DFT results

## Cl3 Mo1 (space group Pm-3m)
r²SCAN results
volume of the unit cell (4 atoms): 108.9 Å³